First-principles data

r2SCAN with spin–orbit coupling run on tetragonal Ca2Ba2As2O (I4/mmm), electron transport (remark: The undoped crystal's own electrons and holes change the coefficient by 10 μV/K or more up to 10¹⁸ per cm³ at 900 K, and the second set's often at heavier doping and lower temperature too. Those values hang on the gap, and on giving electrons and holes the same relaxation time. r2SCAN usually makes a gap too narrow. HSE06 gives these bands a gap of 0.97 eV) finished: maximum PF/τ at 300 K = 2.9 ×10¹⁰ W/(m K² s), maximum PF/τ at 600 K = 7.7 ×10¹⁰ W/(m K² s), maximum PF/τ at 900 K = 13 ×10¹⁰ W/(m K² s)